Simulation summary

trigonal ZrSSe [P3m1] by vdW-DF-C09 → cell volume V 69.54 Å³, number of atoms in the cell 3
tetragonal MnO [P4<sub>2</sub>/mmc] by MACE-MPA-0 (machine-learned potential) (remark: not the ground state) → unit cell volume (4 atoms) 54.50 Å³